## ZrSc₂O₅ (space group Cmcm)
r2SCAN results
conventional cell volume (Z = 4): 432.3 Å³

## VHf₇O₁₆ (space group Fm3̄m)
r2SCAN results
unit cell volume: 1014 Å³
number of atoms in the cell: 96
volume per atom: 10.56 Å³

## Sc2Hf3N4 (space group P-3m1)
r2SCAN results
unit cell volume (Z = 1): 114.9 Å³

## TiK₄O₄ (space group P1̄)
r2SCAN results
cell volume V: 339.7 Å³
number of atoms in the cell: 18

## Co₂MnSc (space group Fm3̄m)
PBE results
unit-cell volume: 212.6 Å³
number of atoms in the cell: 16
volume per atom: 13.29 Å³

## AgAu3S2 (space group R-3m)
r2SCAN results
unit cell volume (hexagonal axes): 433.8 Å³
number of formula units Z: 3
volume per atom: 24.10 Å³

## Al₃ScC₃ (space group P6₃/mmc)
r2SCANh results
volume of the unit cell (Z = 2): 161.4 Å³

## Sn₂Cu₂Sr (space group C2/m)
r2SCAN+rVV10 results
unit cell volume: 219.8 Å³
number of formula units Z: 2

## Ga₂S₂Te (space group I4₁md)
PBEsol results
cell volume: 502.1 Å³
number of atoms in the cell: 20

## Zn₂Mn₆CN (space group P4/mmm)
r2SCAN results
unit cell volume: 125.3 Å³
number of atoms in the cell: 10
volume per atom: 12.53 Å³

## fluorite-type In₂Pt
PBE results
unit-cell volume (Z = 4): 273.5 Å³

## ZnIn2SnO6 (space group R3)
MACE-MPA-0 (machine-learned potential) results
unit-cell volume (hexagonal axes, 30 atoms): 375.2 Å³